First-principles data

We ran r²SCAN+rVV10 on Ni3V2O8 (Cmce) and found that its cell volume (52 atoms) is 541.3 Å³. When PbBi2TeSe3 (No. 11) is calculated with r²SCAN+rVV10, the cell volume V (Z = 2) is 450.8 Å³. We ran r²SCAN+rVV10 on MgZrBi (No. 129) and found that its volume of the conventional unit cell (6 atoms) is 144.9 Å³. We ran PET-OMat-S (machine-learned potential) on InScCu2O2Te2 (No. 99) and found that its unit cell volume is 147.6 Å³ and its number of formula units Z is 1.